Computed values

compound	space group	case	measured	theory	result
Tm2Ge2O7	P41212	-	-	r²SCAN	NN Ge–O separation 1.74 Å; NN Tm–O separation 2.18 Å
orthorhombic BC₂PSi₂	Cmc2₁, #36	-	-	r²SCAN+rVV10	volumetric mass density 3.14 g/cm³; decomposition energy (negative if stable) 185 meV per atom; atomization energy per atom 6.01 eV atom⁻¹
spinel Y2MgS4	Fd-3m	-	Y2MgS4 (α, Yb3S4 type, Pnma): density = 3.62 g/cm³ (low-temperature modification, direct density measurement)	r²SCAN	energy above the convex hull 11 meV per atom; atomization energy per atom 5.30 eV atom⁻¹; volumetric mass density 3.17 g/cm³
cubic Ba₂O₆TiZr	Fm3̄m, #225	manganese-for-zirconium substitution (MnZr)	-	HSE06	(3+/+) thermodynamic transition level above the valence band edge 0.68 eV; (3+/+) thermodynamic transition level below the conduction band edge 3.19 eV; (+/0) thermodynamic transition level above the valence band edge 0.74 eV; (+/0) thermodynamic transition level below the conduction band edge 3.13 eV; (0/-) thermodynamic transition level above the valence band edge 1.64 eV; (0/-) thermodynamic transition level below the conduction band edge 2.22 eV